DFT results

Crystal & Symmetry & Case & Method & Remark & Specific surface energy [J m-2] \\
\hline
TiTaNb₂C₃(112̄0) & R3m & film 6.2 angstroms in thickness & GGA-PBEsol & - & 3.57 \\
Cu₃GeTe₄(312) & I4̄2m & - & r2SCAN+rVV10 & - & 0.62 \\
Mg₂In₇(0001) & P3̄1m & film 21.9 angstroms in thickness & GGA-PBEsol & - & 0.60 \\
LaPoF & P63/mmc & (10-11) surface & r²SCAN & - & 0.53 \\
Na₂CoAlO₄(111) & P2/c & treated as non-magnetic & r²SCAN & - & 1.51 \\
Sr₃SnTe₄(310) & Pm3̄m & - & r2SCAN+rVV10 & - & 0.50 \\
ordered Ga₀.₂₅Al₀.₇₅N(313̄) & Cm & - & r²SCAN & - & 2.37 \\
Mg₁₃In₃(111) & Amm2 & - & r²SCAN & - & 0.63 \\
PbHgSe₂(112̄0) & P3m1 & - & r2SCAN+rVV10 & - & 0.37 \\
TiTa₂Co₂CuInSn₂(011) & Imm2 & treated as non-magnetic & r²SCAN & may be polar & 2.20 \\
ScAu₃(101) & I4/mmm & - & r²SCAN & - & 1.25 \\
TaNb3Ru4 & P4/mmm & (110) surface, 10.7 Å film & HSE12s & doubtful: it includes the strain energy of another functional's geometry & 2.59 \\
Mg₃Nb₂O₈(111) & C2/m & half a layer of O termination above half a layer of O and Mg & r²SCAN & - & 1.04 \\
CoNiCu₂(112̄0) & R3̄m & film 3.7 angstroms in thickness & HISS & doubtful: it includes the strain energy of another functional's geometry & 1.49 \\
Ti3AsN & Cmcm & (130) surface & r²SCAN & - & 1.37 \\
LaFe2P2 & I4/mmm & (101) surface, ending in P over Fe & r²SCAN & - & 1.25 \\
YSc₃O₆(103̄) & P2₁/m & - & r²SCAN & - & 1.45 \\
Mn₃Co₃Ga₂(100) & Pmmm & - & r²SCAN & - & 1.92 \\
ordered Sn₀.₅Si₀.₅I₄(100) & P2₁3 & - & r2SCAN+rVV10 & - & 0.12 \\
LiHfMnH₆(331) & F4̄3m & treated as non-magnetic & r²SCAN & may be polar & 1.47 \\
HgZn4Te5 & Imm2 & (010) surface, 10.9 Å film & HSE & - & 0.27 \\
Cd3BeTe4 & I-42m & (001) surface & r2SCAN+rVV10 & - & 0.50 \\
Ba₂Sc₇Hf₂In₃C₃O₂(001) & P4mm & - & r²SCAN & - & 0.23 \\
Ag₂HgSnSe₃S(001) & Cm & - & r2SCAN+rVV10 & - & 0.34 \\